DFT results

* Na<sub>3</sub>Fe<sub>2</sub>S<sub>4</sub> (space group Cm): r²SCAN+rVV10 unit cell volume 392.2 Å³, number of formula units Z 2, volume per atom 21.79 Å³
* TaNb<sub>7</sub> (space group I4/mmm): PET-MAD-S 1.6 (machine-learned potential) unit cell volume 291.7 Å³, number of atoms in the cell 16, volume per atom 18.23 Å³
* Pt<sub>7</sub>Ga (space group Fm-3m): DFT-PBEsol unit cell volume 476.9 Å³, number of atoms in the cell 32
* Ba(N3)I (space group P4/nmm): DFT (r2SCAN) unit cell volume 242.6 Å³, number of formula units Z 2, volume per atom 24.26 Å³
* Hf<sub>4</sub>CP<sub>3</sub> (space group Pmmm): MACE-MPA-0 (machine-learned potential) unit cell volume (8 atoms) 131.1 Å³
* Rb<sub>2</sub>TeO<sub>2</sub>F<sub>4</sub> (space group I4/m): hybrid DFT (HSE06) unit cell volume 360.6 Å³, number of formula units Z 2
* Zr<sub>3</sub>PbO (space group Cmcm): SevenNet-0 (machine-learned potential) unit cell volume (20 atoms) 375.2 Å³, volume per atom 18.76 Å³
* Au<sub>2</sub>Pb (space group Fd-3m): DFT-PBEsol unit cell volume 502.9 Å³, number of formula units Z 8